Computed values

crystal  symmetry  theory  total magnetic moment per formula unit [μB]
Ba2SnSbO6  Fm-3m  r²SCAN  0.00